Simulation summary

Pb₆SnS₃Se₄ (No. 8) / DFT-LDA (remark: doubtful: it includes the strain energy of another functional's geometry) / formation energy from the elements: -0.64 eV/atom
ScTa(PO4)2(SO4) (Cc) / r²SCAN / formation energy from the elements: -2.57 eV/atom
ordered NbAs₀.₅P₀.₅ (No. 160) / HSE (remark: doubtful: it includes the strain energy of another functional's geometry) / formation energy from the elements: -0.77 eV/atom
PdPbS (Pca21) / WC (remark: doubtful: it includes the strain energy of another functional's geometry) / formation energy from the elements: -0.38 eV/atom
PdAg5Au4 (P4/mmm) / r²SCAN / formation energy from the elements: -0.08 eV/atom
K(O₂)₄ (No. 1) / r²SCAN / formation energy from the elements: -0.32 eV/atom
In5Ga3As5Sb3 (R3m) / r²SCAN / formation energy from the elements: -0.27 eV/atom
Fe₂Co (No. 63) / r²SCAN / formation energy from the elements: -0.17 eV/atom
CaMg₂Bi₂ (No. 164) / vdW-DF2 / formation energy from the elements: -0.61 eV/atom
MgV₄O₈ (No. 5) / r2SCAN+U / formation energy from the elements: -2.52 eV/atom
SrCaPdAg (No. 216) / r²SCAN / formation energy from the elements: -0.41 eV/atom
Nb4VRu5 (P4/mmm) / r²SCAN / formation energy from the elements: -0.25 eV/atom
Ba₂SnBiSb (No. 59) / r2SCAN+rVV10 / formation energy from the elements: -0.91 eV/atom
Ba₃CuSb₂O₉ (No. 12) / r²SCAN / formation energy from the elements: -2.17 eV/atom
Ru₃PtNi₂ (No. 51) / rSCAN (remark: doubtful: it includes the strain energy of another functional's geometry) / formation energy from the elements: 0.18 eV/atom
AgAuO₂ (No. 14) / r²SCAN / formation energy from the elements: -0.22 eV/atom